Computed values

[vdW-DF3-opt2] monoclinic TaTeS (P2₁/m): cell volume V = 136.7 Å³, number of atoms in the cell = 6
[MEAM (force field)] hcp vanadium (remark: doubtful: it relaxed to a cell whose proportions differ from the given one's by over 8%): unit cell volume = 28.02 Å³, number of atoms in the cell = 2
[DFT-r2SCAN] monoclinic Rb₂CuVO₄ (C2/c): cell volume = 635.8 Å³, number of atoms in the cell = 32
[DFT-PBEsol] tetragonal In₂O₃ (indium(III) oxide) (P4̄2₁c): cell volume V = 305.9 Å³, number of atoms in the cell = 20, volume per atom = 15.30 Å³
[DFT-r2SCAN] tetragonal AgCuF₃ (I4/mmm): cell volume = 251.0 Å³, number of atoms in the cell = 20
[HSE06+D3] cristobalite-type boron phosphate (I4̄): unit cell volume (12 atoms) = 124.0 Å³
[MACE-MPA-0 (machine-learned potential)] rhombohedral NiAuAg₂ (R3m): conventional cell volume (hexagonal axes) = 196.2 Å³, number of atoms in the cell = 12, volume per atom = 16.35 Å³
[DFT-HSE06] tetragonal BaPtGe₃ (I4mm): unit cell volume = 214.9 Å³, number of formula units Z = 2
[DFT-r2SCAN] tetragonal PdNi₄ (I4/mmm): unit-cell volume = 115.0 Å³, number of formula units Z = 2
[DFT (LDA)] hexagonal TlBr₂I (P6₃/mmc): unit-cell volume (8 atoms) = 363.5 Å³
[GFN1-xTB (tight binding)] Pb3CdTe4 (P4/mmm): cell volume = 238.9 Å³, number of formula units Z = 1
[rVV10] monoclinic HfMo₂Se₄Te₂ (Cm): volume of the conventional unit cell = 438.4 Å³, number of atoms in the cell = 18